Simulation summary

compound & symmetry & method & result \\
\hline
ScV3CdO8 & No. 36 & PBE+U & conventional cell volume 631.8 Å³; number of atoms in the cell 52 \\
SnTiFe2H2 & No. 38 & MACE-MPA-0 (machine-learned potential) & conventional cell volume 126.0 Å³; number of atoms in the cell 12 \\
AgHg2ScSe2S2 & P1 & PBEsol & conventional cell volume 411.5 Å³; number of atoms in the cell 16 \\
NbMoN2 & No. 51 & PBEsol & conventional cell volume (8 atoms) 82.68 Å³ \\
CoCu5Sn6 & No. 148 & PBEsol & conventional cell volume (hexagonal axes) 644.1 Å³; number of formula units Z 3 \\
Ag2CoAl & No. 123 & PBEsol & conventional cell volume (Z = 1) 56.96 Å³; volume per atom 14.24 Å³ \\
Hf2C & No. 227 & r2SCAN & conventional cell volume (Z = 16) 790.1 Å³ \\
InAlSeS & No. 62 & r²SCAN+rVV10 & conventional cell volume 401.8 Å³; number of formula units Z 4; volume per atom 25.11 Å³ \\
Cr2TeO6 & P42/mnm & r²SCAN+U & conventional cell volume (18 atoms) 187.7 Å³ \\
BaCa2Mg2Sn2 & No. 166 & r2SCAN & conventional cell volume (hexagonal axes) 653.7 Å³; number of atoms in the cell 21 \\
ordered Cd0.2Hg0.8Se & No. 44 & r2SCAN & conventional cell volume (20 atoms) 590.8 Å³ \\
Sr2BiNbO6 & No. 123 & MACE-MPA-0 (machine-learned potential) & conventional cell volume (Z = 1) 155.6 Å³; volume per atom 15.56 Å³ \\
Ga5AlSb6 & Pm & LDA & conventional cell volume 334.6 Å³; number of atoms in the cell 12 \\
BaZnF4 & Cmc21 & MS2 & conventional cell volume 355.9 Å³; number of atoms in the cell 24 \\
Rb2Nb3O5Cl7 & No. 15 & r2SCAN & conventional cell volume (Z = 4) 1573 Å³ \\
aluminium antimonate (AlSbO4) & No. 63 & HSE06 & conventional cell volume (24 atoms) 278.8 Å³ \\